{"formula": "cadmium bismuth antimonide CdBiSb", "sg": "P1", "xc": "r2SCAN+rVV10", "unit-cell volume (Z = 2) [Å³]": 174.0}
{"formula": "Na2YAsO4", "sg": "P2/m", "xc": "DFT-PBEsol", "unit cell volume [Å³]": 102.9, "number of formula units Z": 1}
{"formula": "intermetallic YHfPt2", "sg": "Pmmn", "xc": "r2SCAN+rVV10", "volume of the unit cell (8 atoms) [Å³]": 160.8}
{"formula": "Y4BNS2", "sg": "P2/m", "xc": "PET-OMat-S (machine-learned potential)", "unit cell volume (8 atoms) [Å³]": 152.6}
{"formula": "potassium thallium phosphide K3TlP2", "sg": "Ibam", "xc": "r2SCAN+rVV10", "unit cell volume [Å³]": 846.2, "number of atoms in the cell": 24, "volume per atom [Å³]": 35.26}
{"formula": "delta-TaN", "sg": "Fm-3m", "xc": "BEEF-vdW", "unit cell volume [Å³]": 86.40, "number of atoms in the cell": 8}
{"formula": "NbSn2", "sg": "I4/mmm", "xc": "DFT-r2SCAN", "cell volume [Å³]": 124.5, "number of atoms in the cell": 6}
{"formula": "RbHgI3", "sg": "Pnma", "xc": "r2SCAN+rVV10", "conventional cell volume (Z = 4) [Å³]": 801.6}